Computed values

1. potassium metagallate (KGaO2) (Ima2): r2SCAN+rVV10 cell volume V 243.0 Å³, number of formula units Z 4
2. MgCdS2 (R3m): r2SCAN unit-cell volume (hexagonal axes) 287.8 Å³, number of formula units Z 3
3. Ge7Si (Pmn21): PET-OMAD-S (machine-learned potential) cell volume 357.6 Å³, number of formula units Z 2, volume per atom 22.35 Å³
4. Ni2AlGe (P4/mmm): HSE06 conventional cell volume 47.51 Å³, number of atoms in the cell 4
5. Pt2TlIn (Pmmn): r2SCAN volume of the unit cell 168.6 Å³, number of formula units Z 2, volume per atom 21.07 Å³
6. La2P (I4/mmm): PBEsol volume of the conventional unit cell 312.4 Å³, number of atoms in the cell 12
7. Y2S2Te (Immm): PET-OMAD-S (machine-learned potential) unit cell volume (10 atoms) 290.9 Å³
8. α-tungsten: PBEsol cell volume V (2 atoms) 31.39 Å³
9. ScRhAu2 (I4/mmm): MS2 conventional cell volume 131.0 Å³, number of formula units Z 2
10. HfNb3C4 (R-3m): r2SCAN unit cell volume (hexagonal axes) 277.0 Å³, number of formula units Z 3, volume per atom 11.54 Å³
11. Sc2SeSTe (Cm): rVV10 unit cell volume (Z = 4) 504.5 Å³, volume per atom 25.23 Å³
12. TiCo6Ge6 (P6/mmm): r2SCAN cell volume V (Z = 1) 163.7 Å³, volume per atom 12.59 Å³
13. Hf3NiN (Cmcm): PBEsol conventional cell volume 303.2 Å³, number of formula units Z 4
14. Sc2Al5Si (P4/mmm): PBEsol unit cell volume 131.8 Å³, number of atoms in the cell 8, volume per atom 16.47 Å³
15. NaNpO2(CO3) (Pmn21): r2SCAN unit cell volume (Z = 2) 227.4 Å³, volume per atom 14.21 Å³
16. La2NBr2Cl (Ibam): r2SCAN conventional cell volume (Z = 4) 628.8 Å³